Computed values

| Crystal | Symmetry | Method | Result |
|---|---|---|---|
| orthorhombic La4310 | Cmce | revPBE+D3 | conventional cell volume 824.2 Å³; number of formula units Z 4; volume per atom 12.12 Å³ |
| silicon tetrabromide (SiBr₄) | I4̄3m | r²SCAN+D4 | cell volume (Z = 2) 390.4 Å³; volume per atom 39.04 Å³ |
| Al₂PAs | P3m1 | r2SCAN | unit cell volume 173.2 Å³; number of formula units Z 2 |
| L12 Au₃Pd | Pm3̄m | rVV10 | unit-cell volume 71.16 Å³; number of atoms in the cell 4 |
| Ge₂O₆Te | P31m | r2SCAN | unit-cell volume (Z = 1) 99.99 Å³ |
| MoIr2Si2 | P-3m1 | PBEsol | unit-cell volume 72.87 Å³; number of atoms in the cell 5 |
| Ga₃Ru₂ | I4/mmm | r²SCAN-L | cell volume 140.0 Å³; number of formula units Z 2 |
| Ga₄InAlSeS₅ | Cm | r²SCAN+D3(BJ) | unit cell volume (Z = 2) 550.5 Å³ |